1. GeSi3O8 [No. 42]: r²SCAN cell volume V 879.4 Å³, number of formula units Z 4, volume per atom 18.32 Å³
2. Ca2MgF6 [No. 149]: r²SCAN volume of the conventional unit cell (Z = 1) 125.2 Å³
3. Mg3ScS4 [No. 65]: GGA-PBEsol unit cell volume (Z = 2) 278.2 Å³
4. PbSnNb2O6 [No. 123]: GGA-PBEsol unit-cell volume (10 atoms) 130.8 Å³
5. TaMn2 [No. 194]: PET-OMATPES (a learned potential that was trained on r²SCAN), at its own relaxed structure and not DFT's unit-cell volume 162.2 Å³, number of formula units Z 4
6. aluminum: RPBE unit cell volume 65.24 Å³, number of atoms in the cell 4
7. CsAuS [No. 63]: r²SCAN unit cell volume (12 atoms) 408.8 Å³
8. NbWS2Se2 [No. 156]: rev-vdW-DF2 cell volume V 119.8 Å³, number of atoms in the cell 6, volume per atom 19.96 Å³